{"compound": "YCBr", "space_group": "C2/m", "method": "r2SCAN+rVV10", "interband imaginary permittivity ε″ at 3 eV": 2.0, "interband imaginary permittivity ε″ at 5 eV": 1.5}
{"compound": "BiLa4NSe2", "space_group": "Cmcm", "method": "r2SCAN+rVV10", "interband imaginary permittivity ε″ at 3 eV": 8.3, "interband imaginary permittivity ε″ at 5 eV": 6.7}
{"compound": "intermetallic Y4PdZn", "space_group": "F-43m", "method": "r2SCAN meta-GGA", "interband imaginary permittivity ε″ at 3 eV": 7.5, "interband imaginary permittivity ε″ at 5 eV": 7.1}
{"compound": "barium zinc germanide (Ba2Zn5Ge3)", "space_group": "Ibam", "method": "r2SCAN meta-GGA", "interband imaginary permittivity ε″ at 0.5 eV": 57, "interband imaginary permittivity ε″ at 0.75 eV": 45, "interband imaginary permittivity ε″ at 1 eV": 26, "interband imaginary permittivity ε″ at 1.25 eV": 19, "interband imaginary permittivity ε″ at 1.5 eV": 17, "interband imaginary permittivity ε″ at 2 eV": 20}